Simulation summary

## Ti4PdS8 [C2/m], point defect Cl_S (site 1 of 3), 1 in 16
DFT-PBEsol results
substitution energy: -0.31 eV